DFT results

1. ordered LiTa$_{0.125}$Nb$_{0.875}$O$_{3}$ [R3], positive charge carriers (holes): r2SCAN with spin–orbit coupling highest power factor over relaxation time (300 K) 13 ×10¹⁰ W/(m K² s), highest power factor over relaxation time (600 K) 21 ×10¹⁰ W/(m K² s), highest power factor over relaxation time (900 K) 26 ×10¹⁰ W/(m K² s)
2. BaSi$_{7}$N$_{10}$ [Pc], electron carriers: r2SCAN with spin–orbit coupling highest power factor over relaxation time (300 K) 4.3 ×10¹⁰ W/(m K² s), highest power factor over relaxation time (600 K) 10 ×10¹⁰ W/(m K² s), highest power factor over relaxation time (900 K) 16 ×10¹⁰ W/(m K² s)
3. La$_{3}$YO$_{6}$ [R-3], electron carriers: r2SCAN with spin–orbit coupling highest power factor over relaxation time (300 K) 3.1 ×10¹⁰ W/(m K² s), highest power factor over relaxation time (600 K) 8.4 ×10¹⁰ W/(m K² s), highest power factor over relaxation time (900 K) 14 ×10¹⁰ W/(m K² s)
4. PbUO4 [Pbcm], holes: r2SCAN with spin–orbit coupling highest power factor over relaxation time (300 K) 4.1 ×10¹⁰ W/(m K² s), highest power factor over relaxation time (600 K) 10 ×10¹⁰ W/(m K² s), highest power factor over relaxation time (900 K) 16 ×10¹⁰ W/(m K² s)
5. orthorhombic Ag₂HgSe₂SnTe₂ [Fmm2, #42], p-type conduction: r2SCAN with spin–orbit coupling (remark: The undoped crystal's own electrons and holes change the coefficient by 10 μV/K or more up to 10¹⁹ per cm³ at 300 K, up to 10²⁰ at 600 K and up to 10²⁰ at 900 K, and the second set's often at heavier doping and lower temperature too. Those values, of which some even have their sign reversed, hang on the overlap, and on giving electrons and holes the same relaxation time. r2SCAN can close a real gap. HSE06 gives these bands a gap of 0.12 eV) highest power factor over relaxation time (with a coefficient of at least 100 microvolt per K, 300 K) 6.2 ×10¹⁰ W/(m K² s)
6. BaAlTaO$_{5}$ [C2/c], electron carriers: HSE06 with spin–orbit coupling highest power factor over relaxation time (300 K) 26 ×10¹⁰ W/(m K² s), highest power factor over relaxation time (600 K) 41 ×10¹⁰ W/(m K² s), highest power factor over relaxation time (900 K) 54 ×10¹⁰ W/(m K² s)
7. BiBO3 [P21/c], electrons: r2SCAN with spin–orbit coupling highest power factor over relaxation time (300 K) 16 ×10¹⁰ W/(m K² s), highest power factor over relaxation time (600 K) 25 ×10¹⁰ W/(m K² s), highest power factor over relaxation time (900 K) 28 ×10¹⁰ W/(m K² s)
8. CuHg$_{2}$GaS$_{4}$ [I-4], positive charge carriers (holes): r2SCAN with spin–orbit coupling (remark: The undoped crystal's own electrons and holes change the coefficient by 10 μV/K or more up to 10¹⁸ per cm³ at 300 K, up to 10²⁰ at 600 K and up to 10²⁰ at 900 K, and the second set's often at heavier doping and lower temperature too. Those values, of which some even have their sign reversed, hang on the gap, and on giving electrons and holes the same relaxation time. r2SCAN usually makes a gap too narrow. HSE06 gives these bands a gap of 0.97 eV) highest power factor over relaxation time (300 K) 16 ×10¹⁰ W/(m K² s), highest power factor over relaxation time (600 K) 40 ×10¹⁰ W/(m K² s), highest power factor over relaxation time (900 K) 55 ×10¹⁰ W/(m K² s)
9. Ag$_{3}$VSeS$_{3}$ [R3m], positive charge carriers (holes): r2SCAN with spin–orbit coupling (remark: The undoped crystal's own electrons and holes change the coefficient by 10 μV/K or more up to 10¹⁸ per cm³ at 600 K and up to 10¹⁹ at 900 K, and the second set's often at heavier doping and lower temperature too. Those values hang on the gap, and on giving electrons and holes the same relaxation time. r2SCAN usually makes a gap too narrow. HSE06 gives these bands a gap of 1.67 eV) highest power factor over relaxation time (with a coefficient of at least 100 microvolt per K, 300 K) 16 ×10¹⁰ W/(m K² s)
10. BaSr2AlO4F [I4/mcm], electrons: HSE06 with spin–orbit coupling highest power factor over relaxation time (300 K) 10 ×10¹⁰ W/(m K² s), highest power factor over relaxation time (600 K) 29 ×10¹⁰ W/(m K² s), highest power factor over relaxation time (900 K) 42 ×10¹⁰ W/(m K² s)
11. In3AsSe3 [Pmn21], holes: HSE06 with spin–orbit coupling highest power factor over relaxation time (300 K) 7.9 ×10¹⁰ W/(m K² s), highest power factor over relaxation time (600 K) 15 ×10¹⁰ W/(m K² s), highest power factor over relaxation time (900 K) 21 ×10¹⁰ W/(m K² s)
12. ordered HgTe$_{0.25}$Se$_{0.25}$S$_{0.5}$ [I-42m], positive charge carriers (holes): r2SCAN with spin–orbit coupling (remark: The undoped crystal's own electrons and holes change the coefficient by 10 μV/K or more up to 10¹⁹ per cm³ at 300 K, up to 10²⁰ at 600 K and up to 10²⁰ at 900 K, and the second set's often at heavier doping and lower temperature too. Those values, of which some even have their sign reversed, hang on the gap, and on giving electrons and holes the same relaxation time. r2SCAN usually makes a gap too narrow) highest power factor over relaxation time (300 K) 8.6 ×10¹⁰ W/(m K² s), highest power factor over relaxation time (600 K) 29 ×10¹⁰ W/(m K² s), highest power factor over relaxation time (900 K) 53 ×10¹⁰ W/(m K² s)
13. Ba$_{3}$Sr$_{4}$O$_{7}$ [Immm], positive charge carriers (holes): HSE06 with spin–orbit coupling highest power factor over relaxation time (300 K) 21 ×10¹⁰ W/(m K² s), highest power factor over relaxation time (600 K) 51 ×10¹⁰ W/(m K² s), highest power factor over relaxation time (900 K) 68 ×10¹⁰ W/(m K² s)
14. Hg2Ge2AsP3 [C2], electrons: HSE06 with spin–orbit coupling highest power factor over relaxation time (with a coefficient of at least 100 microvolt per K, 900 K) 4.1 ×10¹⁰ W/(m K² s)
15. Ca$_{2}$PN$_{3}$ [Cmce], electron carriers: HSE06 with spin–orbit coupling highest power factor over relaxation time (300 K) 8.7 ×10¹⁰ W/(m K² s), highest power factor over relaxation time (600 K) 27 ×10¹⁰ W/(m K² s), highest power factor over relaxation time (900 K) 48 ×10¹⁰ W/(m K² s)
16. hexagonal CrSi$_{2}$, electron carriers: HSE06 with spin–orbit coupling highest power factor over relaxation time (300 K) 13 ×10¹⁰ W/(m K² s), highest power factor over relaxation time (600 K) 32 ×10¹⁰ W/(m K² s), highest power factor over relaxation time (900 K) 47 ×10¹⁰ W/(m K² s)
17. Mg$_{2}$ZrSnO$_{6}$ [R3], positive charge carriers (holes): r2SCAN with spin–orbit coupling (remark: The holes are so heavy that they may hop rather than move in bands, which the calculation assumes) highest power factor over relaxation time (300 K) 27 ×10¹⁰ W/(m K² s), highest power factor over relaxation time (600 K) 29 ×10¹⁰ W/(m K² s), highest power factor over relaxation time (900 K) 28 ×10¹⁰ W/(m K² s)
18. K$_{2}$O$_{2}$ [Cmce], positive charge carriers (holes): r2SCAN with spin–orbit coupling (remark: The holes are so heavy that they may hop rather than move in bands, which the calculation assumes) highest power factor over relaxation time (300 K) 16 ×10¹⁰ W/(m K² s), highest power factor over relaxation time (600 K) 17 ×10¹⁰ W/(m K² s), highest power factor over relaxation time (900 K) 15 ×10¹⁰ W/(m K² s)
19. monoclinic As2Se3 [P21/c], holes: HSE06 with spin–orbit coupling highest power factor over relaxation time (300 K) 10 ×10¹⁰ W/(m K² s), highest power factor over relaxation time (600 K) 21 ×10¹⁰ W/(m K² s), highest power factor over relaxation time (900 K) 29 ×10¹⁰ W/(m K² s)
20. Tl$_{2}$HgGeTe$_{4}$ [I-42m], positive charge carriers (holes): HSE06 with spin–orbit coupling highest power factor over relaxation time (300 K) 3.6 ×10¹⁰ W/(m K² s), highest power factor over relaxation time (600 K) 10 ×10¹⁰ W/(m K² s), highest power factor over relaxation time (900 K) 18 ×10¹⁰ W/(m K² s)
21. Tl2Te3 [C2/c], electrons: r2SCAN with spin–orbit coupling (remark: The undoped crystal's own electrons and holes change the coefficient by 10 μV/K or more up to 10¹⁸ per cm³ at 600 K and up to 10¹⁹ at 900 K, and the second set's often at heavier doping and lower temperature too. Those values hang on the gap, and on giving electrons and holes the same relaxation time. r2SCAN usually makes a gap too narrow. HSE06 gives these bands a gap of 0.68 eV) highest power factor over relaxation time (with a coefficient of at least 100 microvolt per K, 300 K) 6.9 ×10¹⁰ W/(m K² s)
22. Ag$_{2}$CdGeTeSe$_{3}$ [Cm], electron carriers: HSE06 with spin–orbit coupling highest power factor over relaxation time (300 K) 1.2 ×10¹⁰ W/(m K² s), highest power factor over relaxation time (600 K) 3.8 ×10¹⁰ W/(m K² s), highest power factor over relaxation time (900 K) 10 ×10¹⁰ W/(m K² s)
23. Y2SnF8 [C2/m], holes: HSE06 with spin–orbit coupling highest power factor over relaxation time (300 K) 8.9 ×10¹⁰ W/(m K² s), highest power factor over relaxation time (600 K) 15 ×10¹⁰ W/(m K² s), highest power factor over relaxation time (900 K) 19 ×10¹⁰ W/(m K² s)
24. BiSbO3 [Pnnm], holes: HSE06 with spin–orbit coupling highest power factor over relaxation time (300 K) 28 ×10¹⁰ W/(m K² s), highest power factor over relaxation time (600 K) 51 ×10¹⁰ W/(m K² s), highest power factor over relaxation time (900 K) 59 ×10¹⁰ W/(m K² s)
25. ZnSiSb$_{2}$ [I-42d], positive charge carriers (holes): HSE06 with spin–orbit coupling highest power factor over relaxation time (300 K) 4.5 ×10¹⁰ W/(m K² s), highest power factor over relaxation time (600 K) 17 ×10¹⁰ W/(m K² s), highest power factor over relaxation time (900 K) 36 ×10¹⁰ W/(m K² s)
26. calcite-type AlBO$_{3}$ [R-3c], electron carriers: HSE06 with spin–orbit coupling highest power factor over relaxation time (300 K) 7.7 ×10¹⁰ W/(m K² s), highest power factor over relaxation time (600 K) 19 ×10¹⁰ W/(m K² s), highest power factor over relaxation time (900 K) 30 ×10¹⁰ W/(m K² s)
27. Ba$_{2}$CaIn$_{2}$O$_{6}$ [I4/mmm], electron carriers: HSE06 with spin–orbit coupling highest power factor over relaxation time (300 K) 2.8 ×10¹⁰ W/(m K² s), highest power factor over relaxation time (600 K) 8.1 ×10¹⁰ W/(m K² s), highest power factor over relaxation time (900 K) 14 ×10¹⁰ W/(m K² s)
28. Li$_{2}$HfO$_{3}$ [C2/c], positive charge carriers (holes): HSE06 with spin–orbit coupling highest power factor over relaxation time (300 K) 16 ×10¹⁰ W/(m K² s), highest power factor over relaxation time (600 K) 37 ×10¹⁰ W/(m K² s), highest power factor over relaxation time (900 K) 47 ×10¹⁰ W/(m K² s)
29. Ba$_{2}$MgSbAs [Cmc2$_{1}$], positive charge carriers (holes): HSE06 with spin–orbit coupling highest power factor over relaxation time (300 K) 5.2 ×10¹⁰ W/(m K² s), highest power factor over relaxation time (600 K) 14 ×10¹⁰ W/(m K² s), highest power factor over relaxation time (900 K) 22 ×10¹⁰ W/(m K² s)
30. CaZnTi$_{2}$O$_{6}$ [C2/c], positive charge carriers (holes): r2SCAN with spin–orbit coupling highest power factor over relaxation time (300 K) 8.2 ×10¹⁰ W/(m K² s), highest power factor over relaxation time (600 K) 14 ×10¹⁰ W/(m K² s), highest power factor over relaxation time (900 K) 17 ×10¹⁰ W/(m K² s)
31. valentinite (Sb$_{2}$O$_{3}$), electron carriers: HSE06 with spin–orbit coupling highest power factor over relaxation time (with a coefficient of at least 100 microvolt per K, 300 K) 5.4 ×10¹⁰ W/(m K² s)
32. RbZnBe$_{3}$F$_{9}$ [P-6c2], electron carriers: HSE06 with spin–orbit coupling highest power factor over relaxation time (300 K) 3.2 ×10¹⁰ W/(m K² s), highest power factor over relaxation time (900 K) 18 ×10¹⁰ W/(m K² s)